Compound, Space group, Functional, Unit cell volume [Å³], Number of atoms in the cell
ordered Ge1.5Si1.5N4, P-6, PBEsol, 161.0, 14